First-principles data

Formula  Space group  System  Functional  Remark  Result
rhombohedral SnP₂Se₃S₃  R3  p-type conduction  HSE06+SOC  -  highest power factor over relaxation time (300 K) 20 ×10¹⁰ W/(m K² s); highest power factor over relaxation time (600 K) 32 ×10¹⁰ W/(m K² s); highest power factor over relaxation time (900 K) 35 ×10¹⁰ W/(m K² s)
V2Rh5Pt  Amm2  -  r²SCAN  -  permittivity at 633 nm (ε1) 0.53; permittivity at 633 nm (ε2) 73
orthorhombic SrGa₂B₂O₇(110) slab  Cmcm  top layer O, then GaO₂  r²SCAN  -  filled surface states above valence top 0.53 eV; tensile surface stress averaged over directions 0.2 N/m
GdI3  C2/m  -  r2SCAN+rVV10  -  effective density of valence states at 300 K 1.1e+20 per cm³; distance to the next valence band of its spin 0.03 eV
tetragonal Ho₉CSb₅O₄  P4/n  -  HSE06  4f levels left out  calculated band gap 0.0 eV
orthorhombic HfZrSi  Fmmm  -  r²SCAN  -  states at the Fermi level per eV per atom of its element (Hf 5d) 0.58; states at the Fermi level per eV per atom of its element (Zr 4d) 0.48; states at the Fermi level per eV per atom of its element (Si 3p) 0.089
orthorhombic CaAuIn  Pnma  at 2 gigapascals  r²SCAN  -  longest distance from In to its first shell of neighbours 2.866 Å; change in volume -2.894 %
hexagonal BaAg₄Al₆  P6̄m2  -  r²SCAN  -  states at the Fermi level per eV per atom of its element (Ba 5d) 0.38; states at the Fermi level per eV per atom of its element (Ag 4d) 0.039; states at the Fermi level per eV per atom of its element (Al 3p) 0.25
VMoGe4  Cmme  -  HSE06  -  calculated band gap 0.0 eV
tetragonal MgZnGa₆  P4/mmm  -  r²SCAN  -  width of hyperbolic range 0.00 eV; mean interband ε2 from 800 to 2500 nm 69
monoclinic Co₂TaTe₃  P2₁/m  -  r2SCAN+rVV10  -  states at the Fermi level 0.25 per eV per atom
monoclinic CaCoP₄O₁₂  C2/c  -  HSE06  -  sizes of the largest moments within atomic spheres (Co) 2.66 μB
Mg7In  I4/mmm  -  r²SCAN  -  absorption of a small sphere in water (400 to 700 nm) 5.5 μm²/μm³; absorption of a small sphere in water (700 to 1350 nm) 1.3 μm²/μm³
monoclinic Rb₄GeSiS₆  Cm  -  r2SCAN+rVV10  -  electron density of states mass 1.5 m_e; effective density of conduction states at 300 K 4.6e+19 per cm³; distance to the next conduction band 0.87 eV; hole mass 5.0 m_e; hole density of states mass 4.2 m_e; effective density of valence states at 300 K 2.2e+20 per cm³
R3̄c aluminum fluoride (011̄2) contacted by Pm3̄m TbZn(110)  -  -  r2SCAN+rVV10 with HSE06 band edges  this method failed a lab check: a barrier's change between two metals on one substrate; 4f levels left out  electron barrier 2.79 eV; hole barrier 7.95 eV
orthorhombic V₉Au₂Al  Pmmm  -  r²SCAN  -  net moment 0.0 μB per atom
tetragonal La₂Ir₃CuAs₄  P4̄m2  -  r²SCAN  -  states at the Fermi level 0.45 per eV per atom
PrOs2B2  Fddd  -  r²SCAN  -  mean phonon frequency (Pr) 110 cm-1; mean phonon frequency (Os) 148 cm-1; mean phonon frequency (B) 543 cm-1
rhombohedral CaIn₂As₂  R3̄m  p-type conduction  r2SCAN+SOC  The undoped crystal's own electrons and holes change the coefficient by 10 μV/K or more up to 10¹⁸ per cm³ at 600 K and up to 10¹⁹ at 900 K, and the second set's often at heavier doping and lower temperature too. Those values hang on the gap, and on giving electrons and holes the same relaxation time. r2SCAN usually makes a gap too narrow. HSE06 gives these bands a gap of 0.44 eV  Seebeck coefficient at 900 K (doping 1e+18 per cm³) 53 μV/K; Seebeck coefficient at 900 K (doping 1e+19 per cm³) 237 μV/K; Seebeck coefficient at 900 K (doping 1e+20 per cm³) 114 μV/K
UTaB4  P6/mmm  -  r²SCAN  -  unscreened plasma energy of free electrons 3.53 eV; sunlight absorbed by an opaque piece 40 %; daylight through a 10 nm film 18 %; mean interband ε2 from 800 to 2500 nm 50
CaTc2Ge2  Imma  -  r²SCAN  -  volume 19 Å³ per atom
monoclinic Cu₂HgSiTeS₃  Cm  -  r²SCAN  -  strongest infrared line 463 cm-1; strongest infrared line's intensity 793 km/mol; total infrared intensity 2480 km/mol; highest polar longitudinal frequency 497 cm-1
tetragonal Sm₂BiO₂  I4/mmm  -  r²SCAN  -  interband ε2 (3 eV) 1.6; interband ε2 (5 eV) 9.1
orthorhombic CoNi₂Ge₂  Pmn2₁  -  r²SCAN  -  largest atomic moment 1.38 μB; magnetisation 0.00 T; size of the spin polarisation at Fermi level 0.00 %; lead of parallel spins over the best other order -36 meV per magnetic atom